r2SCAN with HSE06 band edges gives Cl incorporated on the O sublattice in CsCa(N₃)₃·H₂O (P1̄, No. 2) (in equilibrium with the host's decomposition products) a defect formation energy at the valence band maximum (q = -1) of 4.96 eV.